First-principles data

According to DFT-PBEsol, rutile tin(IV) oxide (+3.6% [001]/[110] shear strain) has a calculated direct band gap of 0.909 eV. As measured, SnO2 (P42/mnm) has a band gap of 3.5 eV (n-type electrode).

At the HSE06+D3(BJ) level, Mo3S3Se2Te in Cm, monoclinic (+0.75% (001) biaxial strain) shows a calculated direct band gap of 1.694 eV, a strain energy of 1.749 meV per atom and an average in-plane normal stress (+ tensile, − compressive) of 1.974 GPa.

At the rVV10 level, a sheet of MoSTe in Pmmn (2 layers) shows a calculated direct band gap of 1.025 eV.

At the r²SCAN+D3(BJ)-ATM level, spinel magnesium indium selenide shows a calculated direct band gap of 1.546 eV.